Simulation summary

Sn2Si5C (Cm, #8), (010) facet, 5.8 Å thick film | PBEsol | work function φ 4.62 eV
nickel copper silicide (Ni2CuSi) (I4/mmm, #139), (100) facet, NSP calculation | r2SCAN | work function φ 4.92 eV